{"compound": "barium sulfide BaS₃", "space_group": "P4̄2₁m", "system": "+1.5% (001) biaxial strain, out-of-plane dimension fixed", "method": "PBEsol", "E(ε) − E(0) [meV/atom]": 3.132, "half-trace of the in-plane stress tensor (compression negative) [GPa]": 1.436}
{"compound": "1T-SnS₂", "system": "biaxially strained by -3% in the (0001) plane", "method": "LDA", "E(ε) − E(0) [meV/atom]": 20.44, "half-trace of the in-plane stress tensor (compression negative) [GPa]": -5.244}
{"compound": "Zn₄SSeTe₂", "space_group": "Cm", "system": "+3% axial strain along [010] at fixed cross-section", "method": "Stillinger-Weber (force field)", "E(ε) − E(0) [meV/atom]": 9.413, "uniaxial stress (tension positive) [GPa]": 3.760}
{"compound": "tetragonal BaWO₄", "system": "biaxially strained by +2% in the (100) plane", "method": "SevenNet-0 (machine-learned potential)", "E(ε) − E(0) [meV/atom]": 2.916, "half-trace of the in-plane stress tensor (compression negative) [GPa]": 1.336}
{"compound": "intermetallic Ag₂Cu₂Al", "space_group": "Imm2", "system": "uniaxial strain ε = -1% along [100]", "method": "PBEsol", "remark": "doubtful", "E(ε) − E(0) [meV/atom]": 0.160}
{"compound": "BeCd2Te3", "space_group": "P3m1", "system": "+1.2% biaxial strain in the (0001) plane", "method": "PBEsol", "E(ε) − E(0) [meV/atom]": 1.987, "half-trace of the in-plane stress tensor (compression negative) [GPa]": 0.875}
{"compound": "Zr₂TiPt₃GeSi₂", "space_group": "Imm2", "system": "+0.75% shear, axes [010] and [001]", "method": "SevenNet-l3i5 (machine-learned potential)", "E(ε) − E(0) [meV/atom]": 0.132, "stress in shear [GPa]": 0.291}
{"compound": "15R-ZnS", "system": "+4.5% (0001) biaxial strain, out-of-plane dimension fixed", "method": "Stillinger-Weber (force field)", "E(ε) − E(0) [meV/atom]": 39.62, "half-trace of the in-plane stress tensor (compression negative) [GPa]": 7.133}
{"compound": "Ge₂Sn₄Se₅Te", "space_group": "P3m1", "system": "+3% shear, axes [11̄00] and [112̄0]", "method": "PBEsol", "E(ε) − E(0) [meV/atom]": 2.432, "stress in shear [GPa]": 0.984}
{"compound": "delafossite CuAlO₂", "space_group": "R3̄m", "system": "uniaxial strain ε = +0.8% along [112̄0]", "method": "PBEsol", "E(ε) − E(0) [meV/atom]": 0.526, "uniaxial stress (tension positive) [GPa]": 2.113}
{"compound": "cesium zinc bismuth arsenide CsZn₄BiAs₂", "space_group": "P4/mmm", "system": "uniaxial strain ε = -2% along [001]", "method": "HISS", "E(ε) − E(0) [meV/atom]": 1.444, "uniaxial stress (tension positive) [GPa]": -0.905}
{"compound": "zinc-blende BeS", "space_group": "F4̄3m", "system": "biaxially strained by -0.75% in the (111) plane", "method": "SevenNet-0 (machine-learned potential)", "E(ε) − E(0) [meV/atom]": 1.028, "half-trace of the in-plane stress tensor (compression negative) [GPa]": -1.534}
{"compound": "rammelsbergite (NiAs₂)", "system": "+2.25% (001) biaxial strain, out-of-plane dimension fixed", "method": "PET-OMat-S (machine-learned potential)", "E(ε) − E(0) [meV/atom]": 13.97, "half-trace of the in-plane stress tensor (compression negative) [GPa]": 5.539}
{"compound": "C22H18N4O6S2", "space_group": "P21/c", "system": "+1.5% uniaxial strain along [100]", "method": "MACE-MPA-0+D3(BJ) (machine-learned potential)", "E(ε) − E(0) [meV/atom]": 0.310, "uniaxial stress (tension positive) [GPa]": 0.599}
{"compound": "TaSiC2", "space_group": "P3m1", "system": "-1.6% biaxial strain in the (0001) plane", "method": "PET-MAD-S 1.6 (machine-learned potential)", "E(ε) − E(0) [meV/atom]": 5.962, "half-trace of the in-plane stress tensor (compression negative) [GPa]": -4.944}
{"compound": "intermetallic Pt₂Pd₃", "space_group": "I4/mmm", "system": "biaxially strained by +1.5% in the (110) plane", "method": "SevenNet-l3i5 (machine-learned potential)", "E(ε) − E(0) [meV/atom]": 3.000, "half-trace of the in-plane stress tensor (compression negative) [GPa]": 1.969}
{"compound": "cubic KTaO₃", "system": "uniaxial strain ε = -2.4% along [001]", "method": "LAK", "E(ε) − E(0) [meV/atom]": 11.22, "uniaxial stress (tension positive) [GPa]": -11.38}
{"compound": "scandium carbide Sc₄C₃", "space_group": "I4̄3d", "system": "biaxially strained by -2.4% in the (110) plane", "method": "r2SCAN", "E(ε) − E(0) [meV/atom]": 12.24, "half-trace of the in-plane stress tensor (compression negative) [GPa]": -6.192}
{"compound": "Ga₂AlP₂As", "space_group": "P3m1", "system": "+3.6% (0001) biaxial strain, out-of-plane dimension fixed", "method": "PBEsol+D3(BJ)", "E(ε) − E(0) [meV/atom]": 32.80, "half-trace of the in-plane stress tensor (compression negative) [GPa]": 6.459}
{"compound": "yttrium scandium indium nitride YScIn₂N₄", "space_group": "P4mm", "system": "biaxially strained by +1% in the (001) plane", "method": "vdW-DF3-opt1", "E(ε) − E(0) [meV/atom]": 2.099, "half-trace of the in-plane stress tensor (compression negative) [GPa]": 2.744}
{"compound": "MgGa₂Se₃Te", "space_group": "P1", "system": "uniaxial strain ε = +0.75% along [010]", "method": "r2SCAN", "E(ε) − E(0) [meV/atom]": 0.162, "uniaxial stress (tension positive) [GPa]": 0.253}
{"compound": "Cu₃SbS₄", "space_group": "P4̄3m", "system": "uniaxial strain ε = +1.2% along [111]", "method": "PET-OMat-S (machine-learned potential)", "E(ε) − E(0) [meV/atom]": 0.700, "uniaxial stress (tension positive) [GPa]": 0.935}
{"compound": "intermetallic LaZnGa₃", "space_group": "I4̄m2", "system": "+5.4% shear, axes [100] and [001]", "method": "PET-MAD-S 1.6 (machine-learned potential)", "E(ε) − E(0) [meV/atom]": 7.602, "stress in shear [GPa]": 2.211}
{"compound": "Sb4Se3", "space_group": "R-3m", "system": "+2% uniaxial strain along [1-100]", "method": "LDA", "E(ε) − E(0) [meV/atom]": 2.025, "uniaxial stress (tension positive) [GPa]": 1.224}
{"compound": "ordered Zr₁.₅Ti₁.₅Te₂", "space_group": "Amm2", "system": "uniaxial strain ε = +1% along [100]", "method": "rVV10", "E(ε) − E(0) [meV/atom]": 1.133, "uniaxial stress (tension positive) [GPa]": 1.503}
{"compound": "CdO", "space_group": "Fm-3m", "system": "+0.75% uniaxial strain along [001]", "method": "PET-OMAD-S (machine-learned potential)", "E(ε) − E(0) [meV/atom]": 0.296, "uniaxial stress (tension positive) [GPa]": 0.961}
{"compound": "1T-HfSe₂", "system": "uniaxial strain ε = -1% along [112̄0]", "method": "r2SCAN+rVV10", "E(ε) − E(0) [meV/atom]": 0.981, "uniaxial stress (tension positive) [GPa]": -1.237}
{"compound": "hafnium titanium sulfide Hf₅TiS₆", "space_group": "P6̄2m", "system": "biaxially strained by +2% in the (0001) plane", "method": "PET-OMAD-S (machine-learned potential)", "E(ε) − E(0) [meV/atom]": 10.81, "half-trace of the in-plane stress tensor (compression negative) [GPa]": 5.088}
{"compound": "wurtzite-stannite Cu₂CdSiSe₄", "system": "uniaxial strain ε = +3% along [010]", "method": "r2SCAN", "E(ε) − E(0) [meV/atom]": 4.174, "uniaxial stress (tension positive) [GPa]": 1.995}
{"compound": "lead magnesium selenide Pb₃Mg₂Se₅", "space_group": "R3̄m", "system": "+2% (112̄0) biaxial strain, out-of-plane dimension fixed", "method": "MACE-MPA-0 (machine-learned potential)", "E(ε) − E(0) [meV/atom]": 7.204, "half-trace of the in-plane stress tensor (compression negative) [GPa]": 2.084}
{"compound": "intermetallic YbCo₂Ga₂", "space_group": "I4/mmm", "system": "-3% (001) biaxial strain, out-of-plane dimension fixed", "method": "PBEsol", "E(ε) − E(0) [meV/atom]": 20.92, "half-trace of the in-plane stress tensor (compression negative) [GPa]": -7.636}
{"compound": "strontium copper oxide SrCuO₂", "space_group": "Cmcm", "system": "biaxially strained by -3% in the (010) plane", "method": "r2SCAN", "E(ε) − E(0) [meV/atom]": 14.17, "half-trace of the in-plane stress tensor (compression negative) [GPa]": -5.562}